Simulation summary

La2MnFeO6 (space group P-1); r2SCAN+U; site moments (Mn) 2.82 μB; site moments (Fe) 3.31 μB
La₆CoRh₂Au (space group R3, No. 146); r2SCAN meta-GGA; plasma frequency 2.07 eV; rms Fermi velocity 2.33 ×10⁵ m/s; resistivity times mean free path 30.6 ×10⁻¹⁶ Ω m²; lowest plasma frequency 1.96 eV; highest plasma frequency 2.27 eV; resistivity times mean free path along best axis 24.9 ×10⁻¹⁶ Ω m²
SrLaMg₄Pt₂ (space group Amm2, No. 38); r2SCAN meta-GGA; quadrupole coupling size (La) 43.0 MHz; highest NQR line (La) 9.08 MHz
SrIn (space group I4/mmm, No. 139); r2SCAN meta-GGA; bulk modulus 31 GPa
Fe(C4H4N8)(SCN)2·2H2O (space group P-1); r2SCAN+rVV10; electron mass (at 10° from [111]) 3.3 m_e; electron mass (at 20° from the normal to the bc plane) 7.9 m_e; electron mass (at 22° from [01−1]) 16 m_e
Tl2PbMo2O8 (space group R-3m); r2SCAN meta-GGA; mean Bader basin volume (Tl) 26.7 Å³; mean Bader basin volume (Pb) 21.9 Å³; mean Bader basin volume (Mo) 11.1 Å³; mean Bader basin volume (O) 16.3 Å³
C₁₀H₆Cl₄CuF₂N₂ (space group P-1, No. 2); r2SCAN+rVV10; distance to the next valence band of its spin 0.07 eV
Ga₄PSb₃ (space group Cm, No. 8); r2SCAN meta-GGA; lowest optical phonon at the zone centre (negative if imaginary) 43.70 cm⁻¹